{"formula": "AsNO", "sg": "Cc", "xc": "PET-OMAD-S+D3(BJ) (machine-learned potential)", "unit cell volume (12 atoms) [Å³]": 176.5}
{"formula": "monoclinic NaAuPbTe₂", "sg": "P2/c, no. 13", "xc": "r2SCAN", "unit cell volume [Å³]": 324.7, "number of formula units Z": 2}
{"formula": "orthorhombic PdGe₂", "sg": "Pnnm, no. 58", "xc": "r2SCAN", "unit cell volume (Z = 2) [Å³]": 105.5, "volume per atom [Å³]": 17.59}
{"formula": "orthorhombic ordered Ba₀.₅Sr₀.₅TiO₃", "sg": "Amm2, no. 38", "xc": "r2SCAN", "unit cell volume [Å³]": 249.2, "number of atoms in the cell": 20}